DFT results

HgZn$_2$S$_2$Te (#44) was studied in DFT-HSE06, where its volume of the conventional unit cell equals 293.4 Å³ and its number of formula units Z equals 2.
Within DFT-PBE, Ga$_4$P$_3$As (#38) is found to have a unit cell volume of 344.5 Å³ and a number of atoms in the cell of 16.
Li$_2$NiAs (#129) was studied in DFT-r2SCAN, where its unit cell volume (Z = 2) equals 100.1 Å³.
Within DFT-r2SCAN, Nb$_2$MoZn (#123) is found to have a volume of the conventional unit cell (Z = 1) of 65.60 Å³ and a volume per atom of 16.40 Å³.
RuCo$_2$Si$_6$ (#139) was studied in DFT-PBEsol, where its volume of the unit cell (18 atoms) equals 239.4 Å³.
Ba$_2$Ni(BO$_3$)$_2$ (#166) was studied in r²SCAN+U, where its volume of the conventional unit cell (hexagonal axes, Z = 3) equals 407.6 Å³.
GaBNAs (#187) was studied in PBEsol+D3(BJ) (remark: doubtful: it relaxed to a cell whose proportions differ from the given one's by over 8%), where its unit cell volume equals 59.97 Å³, its number of formula units Z equals 1 and its volume per atom equals 14.99 Å³.
Within SevenNet-0 (machine-learned potential), TaRhCo$_2$ (#123) is found to have a unit-cell volume of 52.48 Å³, a number of atoms in the cell of 4 and a volume per atom of 13.12 Å³.
zinc-blende cadmium telluride (#216) was studied in r²SCAN+D4, where its cell volume (8 atoms) equals 278.4 Å³.
Bi$_8$Te$_9$ (#166) was studied in GFN1-xTB (tight binding), where its cell volume (hexagonal axes, Z = 3) equals 1569 Å³.
Mg$_2$CdAs$_2$ (#43) was studied in r²SCAN+rVV10, where its cell volume V (Z = 8) equals 934.4 Å³.
Ta2ZrS2Se4 (P3m1) was studied in DFT (LDA), where its cell volume (Z = 1) equals 191.4 Å³.
ilmenite zinc metastannate was studied in DFT-PBEsol, where its volume of the unit cell (hexagonal axes) equals 346.4 Å³ and its number of formula units Z equals 6.
Within PBE+U, NaCrF4 (P21/c) is found to have a unit-cell volume of 321.4 Å³ and a number of atoms in the cell of 24.
AuS$_2$Br (#20) was studied in r²SCAN+rVV10, where its volume of the unit cell (Z = 4) equals 414.3 Å³.
Cs$_3$BrI$_2$ (#139) was studied in DFT-r2SCAN, where its unit cell volume equals 672.0 Å³ and its number of formula units Z equals 2.